Computed values

ordered Sn2.5Ge0.5Sb2 (I4/mmm) was studied in r2SCAN+rVV10 (remark: metallic, and in good metals electrons carry most of the heat), where its bulk-to-shear modulus ratio equals 2.07, its longitudinal wave velocity equals 3.81 km s⁻¹, its transverse wave speed cT equals 2.07 km s⁻¹, its average acoustic velocity equals 2.31 km s⁻¹, its ΘD equals 228 K and its κ_min equals 0.49 W/(m·K).